Calculated properties

- Mn (I-43m), (110) surface: the study of adsorption in BEEF-vdW (on RPBE's structures) BEEF-vdW error estimate for E_ads(O) 0.30 eV